According to HSEsol, ordered Ge0.625Si0.375 (space group R3m, No. 160) (uniaxially strained by +1.2% along [11-20]) has a lowest optical phonon at the zone centre (negative if imaginary) of 62.34 cm⁻¹.

At the PET-OMat-S (machine-learned potential) level, Zr3Pt6Fe2Co (space group C2/m, No. 12) shows a lowest optical phonon at the zone centre (negative if imaginary) of 72.82 cm⁻¹.

At the GAM level, Ni6BSn2 (space group Fm-3m) shows a lowest optical phonon at the zone centre (negative if imaginary) of 95.94 cm⁻¹.

According to rev-vdW-DF2, Ra2AsI (space group R-3m, No. 166) has a lowest optical phonon at the zone centre (negative if imaginary) of 52.59 cm⁻¹.